PBE run on Ag2AuNbO4 [P-6m2, #187] finished: cell volume V (8 atoms) = 120.6 Å³
r2SCAN run on Na [P63/mmc] finished: volume of the unit cell = 75.52 Å³, number of atoms in the cell = 2, volume per atom = 37.76 Å³
PBE+U run on Ho5Eu3FeGa3 [P63mc, #186] finished: cell volume V = 646.1 Å³, number of formula units Z = 2
r2SCAN run on TaCuSi [Pnma, #62] finished: unit cell volume (Z = 4) = 165.1 Å³
PBEsol run on GeSe2 [I-42d, #122] finished: cell volume V (Z = 4) = 322.0 Å³
GFN1-xTB (tight binding) run on Bi7AsSe4 [P3m1, #156] (remark: doubtful: it relaxed to a cell whose proportions differ from the given one's by over 8%) finished: unit cell volume (Z = 1) = 327.6 Å³
PBEsol run on Sc7V [P-6m2, #187] finished: volume of the unit cell = 177.8 Å³, number of atoms in the cell = 8, volume per atom = 22.23 Å³
SevenNet-0 (machine-learned potential) run on Sc2GaAlO6 [Cm, #8] finished: unit cell volume (20 atoms) = 225.7 Å³, volume per atom = 11.28 Å³
MS0 run on HgZn3SeTe3 [P3m1] finished: unit cell volume = 227.2 Å³, number of atoms in the cell = 8, volume per atom = 28.40 Å³
rigid-ion Morse (force field) run on Mg2GeO4 [I-42m, #121] (remark: doubtful: it relaxed to a cell whose proportions differ from the given one's by over 8%) finished: volume of the conventional unit cell (14 atoms) = 189.1 Å³
MACE-MPA-0 (machine-learned potential) run on CeFeCoP2 [I-4m2, #119] finished: unit cell volume (Z = 2) = 143.4 Å³, volume per atom = 14.34 Å³
HSEsol run on ZnGaPS [R3m] finished: conventional cell volume (hexagonal axes, Z = 3) = 236.0 Å³